DFT-r2SCAN run on tetragonal PdWNb6 in I4/mmm, #139 finished: energy above hull = 63 meV/atom, cohesive energy = 6.38 eV/atom, states at Fermi level = 0.71 per eV per atom, unenhanced Sommerfeld coefficient = 13.28 mJ/(mol K²), density = 10.14 g/cm³, formation energy with spin-orbit coupling = -0.047 eV/atom